Within BEEF-vdW, Sc3Al2N5 (R-3m, no. 166) is found to have a unit-cell volume (hexagonal axes) of 309.3 Å³, a number of formula units Z of 3 and a volume per atom of 10.31 Å³.
HfTaCN (P3m1) was studied in PBEsol, where its unit-cell volume equals 44.72 Å³ and its number of atoms in the cell equals 4.
LiCa3AsO6 (R-3c, no. 167) was studied in r2SCAN, where its unit-cell volume (hexagonal axes, Z = 6) equals 752.4 Å³.
Nb2CS MAX phase (P63/mmc, no. 194) was studied in r2SCAN, where its unit-cell volume (8 atoms) equals 110.5 Å³.
Pr2Cd5 (Ibam, no. 72) was studied in r2SCAN, where its unit-cell volume equals 721.3 Å³, its number of formula units Z equals 4 and its volume per atom equals 25.76 Å³.
Within LDA, ZrTaSi4 (F222, no. 22) is found to have a unit-cell volume (24 atoms) of 357.6 Å³.
Within r2SCAN, Pt5CdGe (P4/mmm, no. 123) is found to have a unit-cell volume (7 atoms) of 114.2 Å³.
Within r2SCAN+rVV10, Ba2GaSn3H (P3m1, no. 156) is found to have a unit-cell volume (7 atoms) of 200.8 Å³.
CuHg2GaS4 (I-42m) was studied in r2SCAN, where its unit-cell volume (16 atoms) equals 352.8 Å³.
Within PBEsol, TiO2 (P42/nmc, no. 137) is found to have a unit-cell volume of 58.05 Å³ and a number of atoms in the cell of 6.
Within r2SCAN, Sr3Mg2Zn (P4/mmm, no. 123) is found to have a unit-cell volume of 205.1 Å³ and a number of formula units Z of 1.
Within r2SCAN, MgHgTe2 (I-42d, no. 122) is found to have a unit-cell volume (16 atoms) of 554.7 Å³ and a volume per atom of 34.67 Å³.
Within r2SCAN, Sr2SbBr (I41/amd) is found to have a unit-cell volume of 585.1 Å³ and a number of formula units Z of 4.
Hf2PtS2Se4 (P3m1) was studied in rev-vdW-DF2, where its unit-cell volume (9 atoms) equals 204.6 Å³ and its volume per atom equals 22.73 Å³.
Cd3Be2Se4Te (Imm2, no. 44) was studied in r2SCAN, where its unit-cell volume equals 489.9 Å³ and its number of atoms in the cell equals 20.
LaSbSe (P4/nmm, no. 129) was studied in r2SCAN+rVV10, where its unit-cell volume equals 167.2 Å³ and its number of atoms in the cell equals 6.